Calculated properties

## ordered GeSe0.875S0.125 in #2, (001) face, 4 Ge termination above Se3S
r2SCAN+rVV10 results
E_cleav: 31.9 meV/Å^2
scalar surface stress ½ Tr f (positive if tensile): 0.0 N/m

## BaPb2(CO3)2F2 in R-3m, (0001) surface, ending in Pb over CO3
r2SCAN+rVV10 results
E_cleav: 31.8 meV/Å^2
unoccupied surface-state position below the conduction band edge: 0.16 eV
scalar surface stress ½ Tr f (positive if tensile): 0.7 N/m

## NiC6N2H4Br2 in #26, (010) face, H (out of HBr) termination above C (out of 3 C), H, H, 2 C (out of 3 C), Br (out of HBr) and CN
r2SCAN+rVV10 results
E_cleav: 21.9 meV/Å^2
unoccupied surface-state position below the conduction band edge: 0.57 eV
scalar surface stress ½ Tr f (positive if tensile): -0.1 N/m